Compound & Symmetry & Theory & Phonon entropy S_ph(50 K) [J/(mol K)] & Phonon entropy S_ph(100 K) [J/(mol K)] & Phonon entropy S_ph(200 K) [J/(mol K)] & Phonon entropy S_ph(298 K) [J/(mol K)] & Phonon entropy S_ph(600 K) [J/(mol K)] & Phonon entropy S_ph(1000 K) [J/(mol K)] \\
\hline
CaLaCoNbO₆ & Pc, monoclinic & r2SCAN+U & 13 & 53 & 141 & 214 & 368 & 491 \\